Simulation summary

trigonal KYVCl6 [P-31c] by r²SCAN+U+rVV10 => energy above hull 27 meV/atom, density 2.54 g/cm³